Calculated properties

Formula; Space group; Method; Result
Ga2Te3; Cc; r2SCAN+rVV10; "conventional cell volume 623.4 Å³; number of atoms in the cell 20"
antifluorite Rb2S; -; optB88-vdW; conventional cell volume (12 atoms) 466.1 Å³
trirutile NiTa2O6; -; SevenNet-0 (machine-learned potential); "conventional cell volume 209.8 Å³; number of atoms in the cell 18; volume per atom 11.66 Å³"
orthorhombic V5Ge; Cmmm, #65; HSE06; "conventional cell volume (Z = 2) 157.6 Å³; volume per atom 13.13 Å³"